Calculations on La6ReO12 in R-3 with DFT (r2SCAN) yield a conventional cell volume (hexagonal axes, Z = 3) of 912.6 Å³ and a volume per atom of 16.01 Å³.
Calculations on MoVB4 in #71 with DFT-PBEsol yield a conventional cell volume (Z = 2) of 98.07 Å³.